r²SCAN+U gives BaNi$_{4}$O$_{8}$ in R-3m, #166 a volume increase of the Li-filled structure relative to the unfilled host of -7.2 %, an average lithium insertion voltage of 2.83 V, an average binding energy E$_{b}$ of Li in the voids of the host lattice of 2.83 eV/atom, a number of Li atoms inserted per formula unit of 2 and an energy above competing phases after full Li insertion of 135 meV atom⁻¹. r²SCAN+U predicts that ferric orthophosphate-II has a volume increase of the Li-filled structure relative to the unfilled host of 9.1 %, an average lithium insertion voltage of 3.30 V, an average binding energy E$_{b}$ of Li in the voids of the host lattice of 3.30 eV/atom, a number of Li atoms inserted per formula unit of 1 and an energy above competing phases after full Li insertion of -32 meV atom⁻¹.